crystal; space group; method; ratio of the second-largest to the largest principal plasma energy
LuHCl; R-3m; r2SCAN+rVV10; 1
Al16Cu9; Fm-3m; r2SCAN; 1